Simulation summary

HgZn3Se4 [Pmn21], Cu on Hg's site; the study of a defect (r2SCAN+rVV10, along one configuration coordinate); width of the defect's emission band at half its height, at 300 K: 0.23 eV; defect's Huang-Rhys factor: 7.9
TeSO4 [Cc], Ga on Te's site; the study of a defect (r2SCAN, along one configuration coordinate); width of the defect's emission band at half its height, at 300 K: 0.72 eV; defect's Huang-Rhys factor: 30.8